Computed values

With DFT-r2SCAN, we obtain for MgTiRhGa [#216] a bulk over shear modulus of 2.61, a longitudinal sound speed of 5.62 km/s, a transverse sound speed of 2.83 km/s, a mean sound speed of 3.17 km/s, a Debye temperature of 384 K and a minimum lattice thermal conductivity of 1.0 W/(m K).

Calculations on Bi2S3(100) (Pnma) on a LaOF(101) (P4/nmm) substrate, lattice match 2 with r2SCAN+rVV10 yield a work of separation of 0.418 J/m², a shortest distance across of 2.31 Å and an interface dipole of 0.587 eV.